Computed values

Crystal	Space group	Method	Result
ordered Cd0.25Hg0.5Zn0.25Te	R3m	r²SCAN	volume of the unit cell (hexagonal axes) 808.8 Å³; number of atoms in the cell 24; volume per atom 33.70 Å³
Mg2SnSiN4	Pc	PET-OMAD-S (machine-learned potential)	volume of the unit cell 196.0 Å³; number of formula units Z 2
Ni15PdSb4	P4/mmm	r²SCAN	volume of the unit cell 248.0 Å³; number of formula units Z 1
In2S2Se	R-3m	r2SCAN+D3(BJ)	volume of the unit cell (hexagonal axes) 349.8 Å³; number of atoms in the cell 15; volume per atom 23.32 Å³
BaGaO3	Pm-3m	GGA-PBEsol	volume of the unit cell 63.71 Å³; number of atoms in the cell 5
LiYCu2P2	P-3m1	GGA-PBEsol	volume of the unit cell (Z = 1) 86.84 Å³; volume per atom 14.47 Å³
TlBaO2I	Cmcm	HSE	volume of the unit cell (Z = 4) 539.6 Å³; volume per atom 26.98 Å³
Mg6S5Se	P3m1	SevenNet-0 (machine-learned potential)	volume of the unit cell 284.7 Å³; number of atoms in the cell 12
ZnNi2Sb	Fm-3m	GGA-PBEsol	volume of the unit cell 215.8 Å³; number of formula units Z 4
Sr3CdTa8O24	P-31m	HSE	volume of the unit cell 507.6 Å³; number of atoms in the cell 36
PbNiTeO6	P312	r2SCAN+U	volume of the unit cell 119.3 Å³; number of atoms in the cell 9; volume per atom 13.26 Å³
Rh6Pt	C2/m	PET-OMat-S (machine-learned potential)	volume of the unit cell (14 atoms) 199.5 Å³
CrMnB4	P6/mmm	r²SCAN	volume of the unit cell (Z = 1) 47.22 Å³
Y3Ni7C2	P63/mmc	GGA-PBE	volume of the unit cell 316.6 Å³; number of atoms in the cell 24; volume per atom 13.19 Å³
MnTaO4	P-1	r2SCAN+rVV10	volume of the unit cell (12 atoms) 130.6 Å³
InAsTe3	R3m	r²SCAN	volume of the unit cell (hexagonal axes, 15 atoms) 464.8 Å³; volume per atom 30.99 Å³